Simulation summary

Formula & Space group & Method & Result \\
\hline
AgIn$_2$AsSe$_2$ & I-4m2, No. 119 & PET-OMat-S (machine-learned potential) & Voigt–Reuss–Hill shear modulus 17.33 GPa; E$_{Hill}$ 46.05 GPa; C11 74.31 GPa; C12 23.46 GPa; C13 37.23 GPa; C33 59.36 GPa \\
NiSeTe & P2$_1$3, No. 198 & DFT-PBEsol & Voigt–Reuss–Hill shear modulus 45.13 GPa; E$_{Hill}$ 117.8 GPa; C11 166.5 GPa; C12 68.35 GPa; C44 42.67 GPa; isotropic Poisson ratio (VRH) 0.306 \\
RuIr$_7$ & Fm-3m, No. 225 & GFN1-xTB (tight binding) & Voigt–Reuss–Hill shear modulus 120.0 GPa; E$_{Hill}$ 302.5 GPa; C11 355.4 GPa; C12 138.3 GPa; C44 128.3 GPa; isotropic Poisson ratio (VRH) 0.261 \\
PtPd5 & P-6m2 & EAM (force field) & Voigt–Reuss–Hill shear modulus 54.64 GPa; E$_{Hill}$ 150.8 GPa; C11 309.8 GPa; C12 188.6 GPa; C13 144.0 GPa; C33 308.7 GPa \\
WMo2AlN4 & P3m1 & MACE-MPA-0 (machine-learned potential) & Voigt–Reuss–Hill shear modulus 53.46 GPa; E$_{Hill}$ 148.2 GPa; C11 303.6 GPa; C12 188.1 GPa; C13 149.9 GPa; C33 363.4 GPa \\
MgCdTe$_2$ & P4/mmm, No. 123 & MACE-MPA-0 (machine-learned potential) & Voigt–Reuss–Hill shear modulus 20.39 GPa; E$_{Hill}$ 52.92 GPa; C11 71.72 GPa; C12 32.22 GPa; C13 28.26 GPa; C33 71.50 GPa \\
Mn3FeZn2Al2 & Fmmm & MACE-MPA-0 (machine-learned potential) & Voigt–Reuss–Hill shear modulus 66.24 GPa; E$_{Hill}$ 168.5 GPa; isotropic Poisson ratio (VRH) 0.272; longitudinal acoustic velocity (polycrystalline average) 5.758 km/s; polycrystalline shear wave velocity 3.222 km/s; elastic-constant Debye temperature T$_D$ 452.0 K \\
Cd$_4$ZnSTe$_4$ & R3m, No. 160 & PET-OMAD-S (machine-learned potential) & Voigt–Reuss–Hill shear modulus 15.32 GPa; E$_{Hill}$ 41.18 GPa; C11 67.69 GPa; C12 32.50 GPa; C13 29.79 GPa; C33 76.76 GPa \\